Computed values

r2SCAN predicts that Si3O6N2 (space group Fmm2) has a cell volume of 1403 Å³, a number of formula units Z of 8 and a volume per atom of 15.94 Å³.